Computed values

Mg4PtPd2Ag (R-3m)
functional: r2SCAN
ρ: 7.882 g cm⁻³
average distance from each atom to its closest neighbor: 2.719 Å
a: 4.499 Å
c lattice constant: 22.11 Å
Pt-site bond length averaged over the 8 nearest neighbours: 2.723 Å

Fe5Ge2 (C2/m)
functional: r2SCAN
ρ: 8.06 g cm⁻³
formation energy ΔE$_{cp}$ relative to the most competing phases: 59 meV atom⁻¹
atomization energy per atom: 4.45 eV atom⁻¹
DOS(E$_{F}$): 0.52 per eV per atom

rhombohedral Sn$_{2}$CdAs$_{2}$ (No. 166)
functional: r2SCAN+rVV10
ρ: 6.85 g cm⁻³
formation energy ΔE$_{cp}$ relative to the most competing phases: 40 meV atom⁻¹
atomization energy per atom: 2.98 eV atom⁻¹
DOS(E$_{F}$): 0.26 per eV per atom

trigonal NiGe$_{6}$ (No. 164)
functional: r2SCAN
ρ: 5.95 g cm⁻³
formation energy ΔE$_{cp}$ relative to the most competing phases: 37 meV atom⁻¹
atomization energy per atom: 4.03 eV atom⁻¹
DOS(E$_{F}$): 0.16 per eV per atom

monoclinic CuSrS$_{2}$O$_{6}$ (No. 14)
functional: r2SCAN
ρ: 3.67 g cm⁻³
formation energy ΔE$_{cp}$ relative to the most competing phases: 81 meV atom⁻¹
atomization energy per atom: 4.63 eV atom⁻¹

chalcopyrite ZnGeAs$_{2}$
functional: r2SCAN+rVV10
ρ: 5.37 g cm⁻³
formation energy ΔE$_{cp}$ relative to the most competing phases: -65 meV atom⁻¹
atomization energy per atom: 3.18 eV atom⁻¹
experiment: density 5.32 g/cm³ (chalcopyrite)

ZrIr2 (Cmmm)
functional: r2SCAN
ρ: 16.25 g cm⁻³
average distance from each atom to its closest neighbor: 2.759 Å
a: 3.991 Å
cell parameter along the b axis: 12.42 Å
c lattice constant: 3.923 Å
Zr-site bond length averaged over the 12 nearest neighbours: 2.870 Å

tetragonal AlLa (No. 139)
functional: r2SCAN
ρ: 5.077 g cm⁻³
average distance from each atom to its closest neighbor: 2.994 Å
a: 7.125 Å
c lattice constant: 8.552 Å
mean first-shell distance ⟨R⟩ for the La site: 3.442 Å
experiment: AlLa (Cmcm): density 5.145 g/cm³ (X-ray density)

tetragonal Ir$_{2}$Nb$_{2}$Ca (No. 139)
functional: r2SCAN+rVV10
ρ: 9.93 g cm⁻³
formation energy ΔE$_{cp}$ relative to the most competing phases: 21 meV atom⁻¹
atomization energy per atom: 6.69 eV atom⁻¹
DOS(E$_{F}$): 0.53 per eV per atom

Ca2SnN2 (Cmce)
functional: r2SCAN
ρ: 4.40 g cm⁻³
formation energy ΔE$_{cp}$ relative to the most competing phases: -21 meV atom⁻¹
atomization energy per atom: 4.23 eV atom⁻¹
DOS(E$_{F}$): 0.04 per eV per atom

monoclinic Fe$_{4}$Ti$_{3}$Ge$_{6}$ (No. 11)
functional: PBEsol
ρ: 7.25 g cm⁻³
formation energy ΔE$_{cp}$ relative to the most competing phases: 166 meV atom⁻¹
DOS(E$_{F}$): 0.83 per eV per atom

La3NiRh8 (R-3m)
functional: r2SCAN
ρ: 10.1 g cm⁻³

a-Ga$_{0.15}$Sb$_{0.13}$Te$_{0.72}$
functional: r2SCAN+rVV10
remark: a learned potential made the glass
mass density: 5.652 g cm⁻³
Young modulus: 21.7 GPa
CN_avg: 2.78
formation energy: -0.0808 eV atom⁻¹

amorphous Mn$_{0.66}$Ta$_{0.18}$Si$_{0.16}$ alloy
functional: r2SCAN
remark: a learned potential made the glass
mass density: 8.565 g cm⁻³
CN_avg: 12.37
mean bond length: 2.725 Å
formation energy: -0.031 eV atom⁻¹

hexagonal Co$_{3}$HfB$_{2}$ (No. 191)
functional: r2SCAN
ρ: 10.40 g cm⁻³
formation energy ΔE$_{cp}$ relative to the most competing phases: 47 meV atom⁻¹
atomization energy per atom: 5.98 eV atom⁻¹
DOS(E$_{F}$): 0.33 per eV per atom

hexagonal InCa$_{3}$AsO$_{3}$ (No. 194)
functional: r2SCAN
ρ: 3.294 g cm⁻³
average distance from each atom to its closest neighbor: 2.252 Å
a: 5.986 Å
c lattice constant: 11.63 Å
In-site bond length averaged over the 3 nearest neighbours: 1.940 Å